MnSe2O5 (C2/c) was studied in DFT (r2SCAN) (remark: other calculations of this phase find no net moment), where its magnetic moment per formula unit equals 5.00 μB.
Within hybrid DFT (HSE06), half-Heusler TiPdGe is found to have a magnetic moment per formula unit of 0.00 μB.
ScAuSi (P-6m2) was studied in DFT (r2SCAN), where its magnetic moment per formula unit equals 0.00 μB.
TiMoCo3Pt3 (P-4m2) was studied in TM (remark: another spin order may be lower), where its magnetic moment per formula unit equals 3.44 μB.